First-principles data

formula & symmetry & theory & remark & result \\
\hline
orthorhombic KRbS$_{3}$ & Cmc2$_{1}$, No. 36 & PET-OMat-S (machine-learned potential) & - & unit cell volume (Z = 4) 602.7 Å³ \\
monoclinic N$_{3}$NbTiZr & C2, No. 5 & GGA-PBEsol & - & volume of the unit cell (Z = 2) 126.8 Å³; volume per atom 10.57 Å³ \\
Li3Cr2Zn3 & P4mm & GGA-PBE & - & unit-cell volume 126.5 Å³; number of formula units Z 1; volume per atom 15.81 Å³ \\
trigonal Al$_{2}$Fe$_{3}$Mo & P3m1, No. 156 & GGA-PBEsol & - & unit cell volume 74.93 Å³; number of atoms in the cell 6 \\
Ti3TaZn2C2 & P3m1 & GAM & - & cell volume 112.0 Å³; number of atoms in the cell 8 \\
CdZnSe2 & P-4m2 & r²SCAN+D3(BJ) & - & unit-cell volume 100.4 Å³; number of formula units Z 1 \\
rhombohedral B$_{2}$Mo & - & GGA-PBEsol & - & unit cell volume (hexagonal axes) 162.1 Å³; number of formula units Z 6 \\
tetragonal NiV & P4/mmm, No. 123 & optB86b-vdW & - & volume of the unit cell (2 atoms) 23.23 Å³ \\
Nb3Ni2Si & Fd-3m & GGA-PBEsol & - & cell volume (96 atoms) 1362 Å³; volume per atom 14.19 Å³ \\
monoclinic Al$_{2}$In$_{3}$P$_{5}$ & C2/m, No. 12 & GGA-PBEsol & - & unit cell volume 371.2 Å³; number of formula units Z 2 \\
triclinic Cl$_{3}$I & P$\bar{1}$, No. 2 & r²SCAN+rVV10 & - & volume of the conventional unit cell 237.2 Å³; number of atoms in the cell 8; volume per atom 29.65 Å³ \\
monoclinic Ba$_{2}$Te$_{6}$Y$_{3}$ & C2/m, No. 12 & r²SCAN+rVV10 & - & cell volume 815.8 Å³; number of atoms in the cell 22 \\
tetragonal LiMoTa$_{2}$ & P4/mmm, No. 123 & DFT-LDA & - & cell volume V (Z = 1) 61.37 Å³ \\
trigonal Al$_{3}$NiPt & P3m1, No. 156 & GGA-PBE & - & volume of the conventional unit cell (Z = 1) 75.94 Å³; volume per atom 15.19 Å³ \\
β-Sb2Te3 & C2/m & PBE+D3(BJ) & - & conventional cell volume (Z = 4) 617.0 Å³; volume per atom 30.85 Å³ \\
tetragonal Ag$_{2}$AsPd$_{5}$ & I4/mmm, No. 139 & PET-MAD-S 1.6 (machine-learned potential) & doubtful: it relaxed to a cell whose proportions differ from the given one's by over 8% & unit cell volume 247.9 Å³; number of formula units Z 2; volume per atom 15.49 Å³ \\
orthorhombic Ag$_{3}$Co$_{7}$ & Amm2, No. 38 & PET-OMat-S (machine-learned potential) & - & conventional cell volume (20 atoms) 264.3 Å³ \\
tetragonal Bi$_{2}$Ni$_{2}$ScY & P$\bar{4}$m2, No. 115 & GGA-PBEsol & - & unit cell volume 124.1 Å³; number of atoms in the cell 6 \\
orthorhombic B$_{6}$LuMn$_{2}$ & Immm, No. 71 & r²SCAN & - & unit-cell volume 160.6 Å³; number of atoms in the cell 18; volume per atom 8.920 Å³ \\
tetragonal Bi$_{3}$GaIn$_{12}$ & P4/mmm, No. 123 & r²SCAN & - & unit cell volume (16 atoms) 437.6 Å³ \\
HgZn2SSe2 & P1 & PET-OMat-S+D3(BJ) (machine-learned potential) & - & volume of the unit cell (Z = 1) 141.1 Å³; volume per atom 23.52 Å³ \\
WC-type NV & - & r²SCAN & - & volume of the unit cell (Z = 1) 17.05 Å³; volume per atom 8.524 Å³ \\
orthorhombic ClO$_{2}$Pa & Cmcm, No. 63 & r²SCAN+rVV10 & - & volume of the conventional unit cell (Z = 4) 312.5 Å³ \\
monoclinic O$_{5}$TaV & P2$_{1}$/m, No. 11 & MACE-MPA-0+D3(BJ) (machine-learned potential) & - & cell volume (Z = 2) 171.1 Å³; volume per atom 12.22 Å³ \\